Crystal	Space group	Theory	Result
witherite (BaCO₃)	Pnma	PBE	cell volume (20 atoms) 318.8 Å³
cubic AlPt₃	-	CHGNet 0.3.0 (machine-learned potential)	cell volume 60.46 Å³; number of atoms in the cell 4
GeSi₅N₈	R-3m	PBEsol	cell volume (hexagonal axes) 360.1 Å³; number of formula units Z 3
BaHf(BO3)2	R-3	r²SCAN	cell volume (hexagonal axes, Z = 3) 390.6 Å³
Ga₈RhLa₂	P4/mmm	r²SCAN	cell volume (11 atoms) 224.1 Å³
TiSiC₂	R3m	PET-OMAD-S (machine-learned potential)	cell volume (hexagonal axes) 139.7 Å³; number of formula units Z 3
Al2SbAs	P-4m2	SevenNet-l3i5 (machine-learned potential)	cell volume 108.9 Å³; number of atoms in the cell 4
MoSSe	P-6m2	MACE-MPA-0+D3(BJ) (machine-learned potential)	cell volume (6 atoms) 113.7 Å³
ZnCd₂MgS₄	P3m1	PBEsol	cell volume 182.0 Å³; number of formula units Z 1
ZnHgSeTe	Pmm2	PBEsol+D3	cell volume 113.2 Å³; number of formula units Z 1
yellow TlI	-	r²SCAN	cell volume (Z = 4) 321.2 Å³
Cu₃TiP₂	P4/nmm	r²SCAN+rVV10	cell volume (12 atoms) 158.6 Å³
Au₈Nb	I4/mmm	PBEsol	cell volume 307.2 Å³; number of formula units Z 2
SnLiAs	P3m1	r²SCAN+rVV10	cell volume 71.40 Å³; number of atoms in the cell 3
TaNb5Si2	P-4m2	r²SCAN+D3(BJ)-ATM+SOC	cell volume (8 atoms) 131.3 Å³
Heusler GaNi₂Nb	Fm-3m	MS-B86bl	cell volume (Z = 4) 208.7 Å³
beta-TaNO	P2₁/c	SevenNet-0 (machine-learned potential)	cell volume 131.0 Å³; number of formula units Z 4; volume per atom 10.92 Å³
SnGeSe4	I-4	PBE	cell volume 384.3 Å³; number of formula units Z 2
alpha-WCl₆	-	r²SCAN	cell volume (hexagonal axes, Z = 3) 579.6 Å³
InLuRb₂Br₆	Pc	r²SCAN+rVV10	cell volume (Z = 2) 717.2 Å³
ordered Cd₀.₂Zn₀.₈Se	R3m	r²SCAN	cell volume (hexagonal axes, 30 atoms) 716.3 Å³
AlGaPSb	P3m1	r²SCAN	cell volume (4 atoms) 97.84 Å³; volume per atom 24.46 Å³
Ag₅Mg₅Sr₂	Pmmm	r²SCAN	cell volume (Z = 1) 282.0 Å³
Cu3Au-type Pt₃In	-	PBE	cell volume 66.32 Å³; number of atoms in the cell 4